Calculated properties

| formula | symmetry | theory | result |
|---|---|---|---|
| NiPdF4 | P2/c, No. 13 | r2SCAN+U | unit cell volume (Z = 2) 148.0 Å³ |
| Cu2BeSiTeSe3 | Pc, No. 7 | HSE06 | unit cell volume 338.6 Å³; number of formula units Z 2 |
| Ta3Fe | P4/mmm, No. 123 | r2SCAN | unit cell volume (4 atoms) 65.12 Å³ |
| Zr2NbVO8F2 | Cm, No. 8 | HSE06 | unit cell volume (Z = 2) 394.3 Å³ |
| VTa2NbO8 | Imm2 | PBEsol | unit cell volume (24 atoms) 271.3 Å³; volume per atom 11.30 Å³ |
| MgZnSSe | R3m, No. 160 | r2SCAN | unit cell volume (hexagonal axes, 12 atoms) 272.4 Å³ |
| TaMo7N8 | P3m1 | PBE | unit cell volume (16 atoms) 163.7 Å³ |
| MgCdSSe | R3m, No. 160 | PBEsol | unit cell volume (hexagonal axes, 24 atoms) 607.6 Å³ |
| RbVBr3 | P6_3/mmc, No. 194 | r2SCAN+U+rVV10 | unit cell volume 295.8 Å³; number of atoms in the cell 10 |
| LaNi2P2 | I4/mmm, No. 139 | r2SCAN | unit cell volume 160.3 Å³; number of formula units Z 2 |
| LaYTa2O8 | C2 | SG4 | unit cell volume (24 atoms) 307.4 Å³ |
| BeAl2SiN4 | I-42m, No. 121 | r2SCAN | unit cell volume 150.4 Å³; number of atoms in the cell 16 |
| NaSbBr4 | P2/c | r2SCAN+rVV10 | unit cell volume (Z = 2) 377.9 Å³ |
| zinc-blende CdSe | F-43m | Stillinger-Weber (force field) | unit cell volume (Z = 4) 221.5 Å³; volume per atom 27.68 Å³ |
| Zr3WN6 | Iba2, No. 45 | r2SCAN | unit cell volume 1014 Å³; number of atoms in the cell 80 |
| Ag2CuAl | Pmmm, No. 47 | r2SCAN | unit cell volume (Z = 1) 60.78 Å³; volume per atom 15.19 Å³ |